Computed values

| crystal | symmetry | system | method | remark | result |
|---|---|---|---|---|---|
| RuIr<sub>8</sub> | - | (110) thin film, ~12 Å slab cut parallel to the {100} planes of the cubic parent structure | HISS | - | density of states within about 0.2 eV of the Fermi level 0.724 states/eV per atom |
| monoclinic TlCuOsCl<sub>6</sub> | C2, #5 | - | r2SCAN+rVV10 | - | nearest neighbours (Os–Cl) 2.32 Å; nearest neighbours (Cu–Cl) 2.34 Å; nearest neighbours (Tl–Cl) 3.10 Å |
| orthorhombic Hf<sub>6</sub>FeRh<sub>5</sub> | Cmmm, #65 | - | r²SCAN | - | states at Fermi level with spin-orbit coupling 0.69 per eV per atom; cohesive energy with spin-orbit coupling 6.36 eV/atom |
| CuPd7S8 | P2/m | - | r²SCAN | - | volume 17.3 Å³/atom |
| K2Co3S4 | Fmmm | - | r²SCAN | - | bulk over shear modulus 2.01; longitudinal sound speed 3.93 km/s; transverse sound speed 2.15 km/s; mean sound speed 2.39 km/s; Debye temperature 260 K; minimum lattice thermal conductivity 0.61 W/(m K) |
| orthorhombic V<sub>2</sub>TiMoS<sub>8</sub> | Pmm2, #25 | - | HSE06+D3(BJ) | - | net moment 0.15 μB/atom |
| Dy2NiMnO6 | P21/c | - | r2SCAN+U | 4f levels left out; 4f moments left out | gap slope with pressure 7.7 meV/GPa; calculated gap slope with log volume -1.53 eV; log moment slope with log volume 0.23; hydrostatic bulk modulus 198 GPa |
| rhombohedral TiS<sub>2</sub> | R-3m, #166 | N<sub>S</sub> defect, at the chemical potential limit most favorable to the defect | r2SCAN+rVV10 with HSE06 band edges | - | formation energy with Fermi level at valence band top (charge 0) 1.89 eV; formation energy with Fermi level at valence band top (charge -1) 1.89 eV |